DFT results

formula	symmetry	functional	remark	total magnetic moment per formula unit [μB]
SrIn$_5$Sn$_2$	I4/mmm	PBEsol	-	0.00
Ba$_3$MgNb$_2$O$_9$	P-3m1	r2SCAN	-	0.00
KCoCl$_3$	Pnma	r²SCAN+U+rVV10	-	0.00
Sc$_4$C$_2$PI	P-6m2	r²SCAN+rVV10	-	0.00
KCuF4	P4/mbm	r2SCAN	-	0.00
MgMnV$_4$O$_{12}$	C2	r²SCAN+U	-	5.00
KTl$_8$YTe$_6$	I4/m	r²SCAN+rVV10	-	0.00
KZnPS$_4$	I222	r²SCAN+rVV10	-	0.00
Mn$_4$AgC$_2$As	P-6m2	HSE06	another spin order may be lower	14.23
Fe$_3$RhN	Pm-3m	LDA	-	6.20
CoPtAl$_2$	P4/mmm	LAK	-	0.96
K3O(N3)	Cmmm	r²SCANh	-	0.00